HfV2C2 (No. 166), +3% [11-20] uniaxial strain by PBEsol+DMFT => electronic heat capacity coefficient γ 6.230 mJ/(mol K²)